{"compound": "CsKAgSb", "space_group": "Ama2", "method": "Hartree-Fock", "unit-cell volume [Å³]": 738.1, "number of formula units Z": 4, "volume per atom [Å³]": 46.13}
{"compound": "Ba3Sc2ZrSO8", "space_group": "C2/m", "method": "DFT (r2SCAN)", "unit-cell volume (30 atoms) [Å³]": 470.7, "volume per atom [Å³]": 15.69}
{"compound": "NbN (niobium nitride)", "space_group": "No. 221", "method": "DFT (LDA)", "unit-cell volume (6 atoms) [Å³]": 73.81, "volume per atom [Å³]": 12.30}
{"compound": "Pb2SbO3Cl", "space_group": "No. 146", "method": "HSE06+D3", "unit-cell volume (hexagonal axes, 21 atoms) [Å³]": 458.4}